Computed values

[PET-OMAD-S (machine-learned potential)] Y4CSe2 (Cmmm): unit-cell volume = 341.2 Å³, number of atoms in the cell = 14
[r²SCAN] CoMn (Pnma): unit cell volume = 80.61 Å³, number of formula units Z = 4